DFT results

DFT-r2SCAN gives Cu2HfTeSe2 (C2/m, No. 12) a hole mass (along b) of 0.25 m_e, a hole mass (along a) of 2.0 m_e and a hole mass (normal to the ab plane) of 2.3 m_e. r2SCAN+rVV10 gives C28H22Cl4O4 (P-1, No. 2) a hole mass (at 14° from a) of 0.47 m_e, a hole mass (at 14° from [101]) of 5.7 m_e and a hole mass (normal to the ac plane) of 50 m_e. DFT-r2SCAN gives ZnSeO4 (zinc selenate) (Pnma, No. 62) a hole mass (along a) of 2.4 m_e, a hole mass (along c) of 2.9 m_e and a hole mass (along b) of 3.5 m_e. DFT-r2SCAN predicts that Ga2AsS4 (P4/nnc, No. 126) has a hole mass (in the ab plane) of 1.8 m_e and a hole mass (along c) of 8.4 m_e.